Calculated properties

Compound	Symmetry	Case	Functional	Cleavage energy [J m-2]
Ag₂BrCl₃	Pm, No. 6	free-standing 2D crystal, 1 layer	rVV10	0.4
Ta₂Mo₃S₁₀	Cm, No. 8	free-standing 2D crystal, 2 layers	rVV10	0.5
Pd₂S₃	Pmmn, No. 59	free-standing 2D crystal, 1 layer	rVV10	0.3